Calculated properties

1. Nb4Pd5Pt (Amm2, no. 38): PBEsol conventional cell volume 310.7 Å³, number of atoms in the cell 20